DFT results

BiPd<sub>14</sub>Y (space group P4/mmm)
functional: r2SCAN
reflectance (450 nm): 54 %
reflectance (550 nm): 59 %
reflectance (633 nm): 62 %
reflectance (650 nm): 63 %

yttrium gallium garnet (Ga<sub>5</sub>Y<sub>3</sub>O<sub>12</sub>)
functional: vdW-DF3-opt2
bulk modulus: 165 GPa
experiment: bulk modulus = 175 GPa (garnet, single crystal, from measured elastic constants, Brillouin scattering)

Mn<sub>4</sub>WSc (space group F-43m)
functional: r2SCAN
elastic constant (C11): 182 GPa
elastic constant (C12): 48.7 GPa
elastic constant (C44): 78.8 GPa

Sc2NiSi3 (space group Fmmm), (111) surface
functional: r2SCAN
remark: on (111), C next to Sc, H to Ni and Sc
barrier to splitting adsorbed CH4 in r2SCAN: 1.22 eV
barrier to splitting gaseous CH4 in r2SCAN: 1.058 eV
energy of CH4's fragments side by side in r2SCAN: 0.62 eV
transition-state energy for splitting CH4 in r2SCAN: 1.06 eV

Ag2As2Se5 (space group C2/m)
functional: r²SCAN+rVV10
mean Bader basin volume (Ag): 19.8 Å³
mean Bader basin volume (As): 24.5 Å³
mean Bader basin volume (Se): 28.1 Å³

La<sub>8</sub>SiTe<sub>4</sub>S<sub>3</sub> (space group R-3m)
functional: r²SCAN+rVV10
volume: 30.0 Å³ per atom

BaMgSiSe4 (space group P21/m)
functional: r²SCAN+rVV10
mean electron effective mass: 0.55 electron masses

ZrZnN<sub>2</sub> (space group I4<sub>1</sub>/amd), (001) surface plane
functional: r2SCAN
surface ionization energy: 3.49 eV

MnCoYBaO<sub>5</sub> (space group P4mm)
functional: r²SCAN+U
formation energy: -2.62 eV per atom

CuHg2AlSe4 (space group I-42m)
functional: r2SCAN
formation energy: -0.49 eV per atom

Li<sub>2</sub>H<sub>6</sub>PtO<sub>6</sub> (space group P-3), ultrathin sheet, 1-layer slab
functional: HSE06+D3
calculated smallest direct gap: 5.022 eV

Y2CoAu (space group Amm2)
functional: r2SCAN
largest spin moment within a sphere: 1.48 μB

Al<sub>2</sub>YN<sub>3</sub> (space group Cmc2<sub>1</sub>)
functional: r2SCAN
calculated band gap: 2.64 eV

Ni<sub>2</sub>La<sub>5</sub>As (space group P2<sub>1</sub>/c)
functional: r2SCAN
density: 6.76 g/cm³
energy above competing phases: 54 meV/atom
cohesive energy: 4.54 eV/atom
states at Fermi level: 0.93 per eV per atom

Au(001) on Sr-ended SrHfO3(101) (orthorhombic perovskite structure)
functional: r²SCAN+rVV10
remark: this method failed a lab check: a work of adhesion's change between two substrates
work of separation: 0.920 J/m²
work of adhesion (at most twice the metal's surface energy): 0.924 J/m²
contact angle: 110 degrees

C<sub>6</sub>H<sub>18</sub>N<sub>2</sub>O<sub>10</sub>Te<sub>2</sub>V<sub>2</sub> (space group P2<sub>1</sub>/c)
functional: r²SCAN+U+rVV10
mean electron effective mass: 46.00 electron masses